DFT results

## Ba2YInAg2S2Se4 [C2/m], +1.5% uniaxial strain along [100]
r²SCAN results
atomic volume: 26 Å^3/atom

## ScIrCoIn [I-4m2]
r²SCAN results
atomic volume: 16 Å^3/atom